First-principles data

Crystal	Space group	Theory	Unit cell volume (20 atoms) [Å³]
BaCaCdAs2	Cmc2_1, orthorhombic	PBEsol	547.8